Simulation summary

Within r2SCAN + spin-orbit coupling, holes in hexagonal lanthanum(III) fluoride (LaF$_{3}$) (space group P6$_{3}$cm, #185) is found to have a thermoelectric power (TEP) at 300 K with doping of 1e+18 per cubic centimetre of 633 uV/K, a thermoelectric power (TEP) at 300 K with doping of 1e+19 per cubic centimetre of 435 uV/K, a thermoelectric power (TEP) at 300 K with doping of 1e+20 per cubic centimetre of 245 uV/K and a thermoelectric power (TEP) at 300 K with doping of 1e+21 per cubic centimetre of 104 uV/K. Within r2SCAN + spin-orbit coupling, orthorhombic Fe$_{5}$Pt$_{6}$Ta (space group Cmmm, #65) is found to have a total spin magnetisation (μ₀M_spin) of 1.11 T.